- LaMnSi in P4/nmm: r2SCAN EFG asymmetry parameter η at the Si site 0.00
- Ti4TaPt5 in P4/mmm: r2SCAN EFG asymmetry parameter η at the Ta site 0.00
- calcium ruthenium trioxide in P6_322: r2SCAN EFG asymmetry parameter η at the O site 0.12, O quadrupolar coupling constant CQ (absolute value) 3.72 MHz, highest zero-field quadrupole resonance frequency of the O nuclei 1.11 MHz